Simulation summary

[r²SCAN] orthorhombic Cu₈As₂P in Immm, no. 71: distance to the convex hull = 97 meV per atom, crystal binding energy relative to isolated atoms = 3.60 eV per atom, density of states at the Fermi energy = 0.23 per eV per atom, bare Sommerfeld coefficient = 5.9 mJ/(mol K²), density = 7.86 g/cm³
[r²SCAN] cubic MgPdPtCu in F4̄3m, no. 216: distance to the convex hull = 17 meV per atom, crystal binding energy relative to isolated atoms = 4.36 eV per atom, density of states at the Fermi energy = 0.19 per eV per atom, bare Sommerfeld coefficient = 1.76 mJ/(mol K²), density = 11.35 g/cm³, spin-orbit-corrected formation energy per atom = -0.497 eV per atom
[r²SCAN] CrFe2AlC in P4/mmm: distance to the convex hull = 124 meV per atom, crystal binding energy relative to isolated atoms = 4.82 eV per atom, density of states at the Fermi energy = 0.49 per eV per atom, bare Sommerfeld coefficient = 5.80 mJ/(mol K²), density = 6.01 g/cm³
[r2SCAN+rVV10] tetragonal CsCdBi in P4/nmm, no. 129: distance to the convex hull = 0.0 meV per atom, crystal binding energy relative to isolated atoms = 2.00 eV per atom, density of states at the Fermi energy = 0.12 per eV per atom, bare Sommerfeld coefficient = 0.84 mJ/(mol K²), density = 6.64 g/cm³, spin-orbit-corrected formation energy per atom = -0.444 eV per atom
[r²SCAN] PdAg3Zn4 in Pmna: distance to the convex hull = 79 meV per atom, crystal binding energy relative to isolated atoms = 2.45 eV per atom, density of states at the Fermi energy = 0.26 per eV per atom, bare Sommerfeld coefficient = 4.88 mJ/(mol K²), density = 9.37 g/cm³
[r2SCAN+rVV10] orthorhombic La₂ZnSe in Cmcm, no. 63: distance to the convex hull = 47 meV per atom, crystal binding energy relative to isolated atoms = 4.46 eV per atom, density of states at the Fermi energy = 0.57 per eV per atom, bare Sommerfeld coefficient = 5.36 mJ/(mol K²), density = 6.20 g/cm³
[r²SCAN] tetragonal La₂NiPt₃Sn₄ in P4̄m2, no. 115: distance to the convex hull = 19 meV per atom, crystal binding energy relative to isolated atoms = 5.14 eV per atom, density of states at the Fermi energy = 0.57 per eV per atom, bare Sommerfeld coefficient = 13.5 mJ/(mol K²), density = 10.41 g/cm³, spin-orbit-corrected formation energy per atom = -0.861 eV per atom
[r²SCAN] Ca3Pt2In in Immm: distance to the convex hull = 104 meV per atom, crystal binding energy relative to isolated atoms = 4.13 eV per atom, density of states at the Fermi energy = 0.59 per eV per atom, bare Sommerfeld coefficient = 8.40 mJ/(mol K²), density = 7.09 g/cm³, spin-orbit-corrected formation energy per atom = -0.757 eV per atom
[r2SCAN+rVV10] tetragonal Ba₂AuBi₅ in I4mm, no. 107: distance to the convex hull = 122 meV per atom, crystal binding energy relative to isolated atoms = 3.15 eV per atom, density of states at the Fermi energy = 0.54 per eV per atom, bare Sommerfeld coefficient = 10.08 mJ/(mol K²), density = 9.27 g/cm³, spin-orbit-corrected formation energy per atom = -0.546 eV per atom
[r²SCAN] orthorhombic Mg₈In₃Ga₂ in Cmmm, no. 65: distance to the convex hull = 43 meV per atom, crystal binding energy relative to isolated atoms = 2.15 eV per atom, density of states at the Fermi energy = 0.28 per eV per atom, bare Sommerfeld coefficient = 8.7 mJ/(mol K²), density = 3.73 g/cm³
[r²SCAN] orthorhombic LiAmO₂ in Pnma, no. 62: distance to the convex hull = 43 meV per atom, crystal binding energy relative to isolated atoms = 5.10 eV per atom, density of states at the Fermi energy = 0.27 per eV per atom, bare Sommerfeld coefficient = 2.52 mJ/(mol K²), density = 8.64 g/cm³, spin-orbit-corrected formation energy per atom = -2.755 eV per atom
[r²SCAN] orthorhombic PdPtB in Pmn2₁, no. 31: distance to the convex hull = 9 meV per atom, crystal binding energy relative to isolated atoms = 5.63 eV per atom, density of states at the Fermi energy = 0.22 per eV per atom, bare Sommerfeld coefficient = 1.56 mJ/(mol K²), density = 13.35 g/cm³, spin-orbit-corrected formation energy per atom = -0.283 eV per atom